{"formula": "AlCaIrTi", "sg": "P-42m", "xc": "r2SCAN meta-GGA", "unit cell volume (16 atoms) [Å³]": 272.1}